Computed values

Calculations on sodium trithiophosphate [Cmc2_1] (at 300 K) with r2SCAN yield a κ_lat (a axis) of 1.1 W/m-K and a lattice thermal conductivity κl in the b direction of 0.93 W/m-K. With r2SCAN, we obtain for InAl3P4 [P-43m] (at 300 K) a lattice thermal conductivity of 36 W/m-K, a lattice contribution to thermal conductivity in the isotopically pure limit of 36 W/m-K, a lattice contribution to the thermal conductivity with 100 nm grains of 14 W/m-K, a lattice thermal diffusivity of 22 mm²/s, a constant-volume heat capacity of 1.61 MJ/(m³ K) and a heat-capacity-weighted anharmonic phonon linewidth as a percentage of frequency of 0.39.